{"compound": "alpha-gallium germanium telluride", "system": "neutral germanium vacancy, Ge-rich conditions", "method": "r2SCAN+rVV10", "unrelaxed formation energy [eV]": 3.66, "change of net moment [μB]": 0.0}
{"compound": "CdZnSe2", "space_group": "R3m, No. 160", "method": "r2SCAN+rVV10", "formation energy [eV/atom]": -0.75}
{"compound": "α-gallium telluride", "system": "nitrogen replacing tellurium, Wyck. 4i, x/a = 0.34, y/b = 0, z/c = 0.32", "method": "r2SCAN+rVV10 with HSE06 band edges", "unpaired electrons (charge 0)": 1, "unpaired electrons (charge -1)": 0.00}
{"compound": "C8H13ClN4O3", "space_group": "C2", "method": "r2SCAN+rVV10 shifted to the HSE06 gap", "refractive index at long wavelengths": 1.66, "electronic permittivity": 2.76, "refractive index at 589 nm": 1.68, "birefringence at long wavelengths": 0.200, "birefringence at 589 nm": 0.213, "Abbe number": 47}
{"compound": "Ca2Pt4GeSb3", "space_group": "P-4m2, No. 115", "method": "r2SCAN", "unscreened plasma energy of free electrons [eV]": 4.61, "least unscreened plasma energy over polarisations [eV]": 3.74, "lowest plasmon [eV]": 13.86, "plasmonic quality −ε1/ε2 at 633 nm": 0.42, "sunlight absorbed by an opaque piece [%]": 41, "daylight through a 10 nm film [%]": 40}
{"compound": "Ca3GeCl3", "space_group": "Pm-3m", "method": "G0W0@r2SCAN", "narrowing of the bands at the Fermi level by G0W0 from r2SCAN [%]": 12, "occupied bandwidth by G0W0 from r2SCAN [eV]": 0.87, "quasiparticle weight Z at the Fermi level by G0W0 from r2SCAN": 0.52}
{"compound": "AuCOBr", "space_group": "Pmmn, No. 59", "method": "r2SCAN+D3(BJ)", "remark": "without LO-TO splitting", "highest zone-center phonon frequency [cm-1]": 2187}
{"compound": "V4SiC3", "space_group": "P6_3/mmc, No. 194", "method": "r2SCAN", "shear modulus [GPa]": 154, "Young's modulus [GPa]": 384, "Poisson ratio": 0.25, "density [g/cm³]": 5.52, "hydrostatic bulk modulus [GPa]": 253, "universal anisotropy index": 0.14}
{"compound": "P6_3/mmc V2GaC(0001)/Fddd TiGe2(010) interface", "method": "r2SCAN+rVV10", "work of separation [J/m²]": 4.24, "shortest distance across [Å]": 2.56, "contact potential [eV]": 0.200}
{"compound": "La2YMnS5", "space_group": "Cmc2_1, No. 36", "method": "r2SCAN", "nearest neighbours (Mn–S) [Å]": 2.33, "nearest neighbours (Y–S) [Å]": 2.70, "nearest neighbours (La–S) [Å]": 2.95}
{"compound": "distorted-rutile niobium dioxide", "space_group": "I4_1/a, No. 88", "method": "HSE06", "formation energy [eV/atom]": -2.65, "observed": "formation enthalpy = -795.7 kJ/mol (298 K)"}
{"compound": "Ta2Pt3S8", "space_group": "Pbam", "method": "r2SCAN", "vibrational free energy (50 K) [meV/atom]": 44, "vibrational free energy (100 K) [meV/atom]": 41, "vibrational free energy (200 K) [meV/atom]": 26, "vibrational free energy (298 K) [meV/atom]": 2, "vibrational free energy (600 K) [meV/atom]": -111, "vibrational free energy (1000 K) [meV/atom]": -321}
{"compound": "Hf3PtS7Se", "space_group": "P3m1, No. 156", "method": "LDA", "remark": "doubtful: the gap is so narrow that the bands may be inverted", "hole mass (harmonic mean over directions) [m_e]": 0.351}
{"compound": "OsBr2F2", "space_group": "Cmmm, No. 65", "method": "r2SCAN+rVV10", "mean electron effective mass [m_e]": 4.40}
{"compound": "Pb5HgTe6", "space_group": "C2/m", "method": "SCAN+rVV10", "volume [Å³/atom]": 32.7}
{"compound": "Pnma YScO3(100)/Pnma CaTiO3(001) interface", "method": "r2SCAN+rVV10", "work of separation [J/m²]": 2.81, "shortest distance across [Å]": 1.96, "interface dipole [eV]": -0.000152}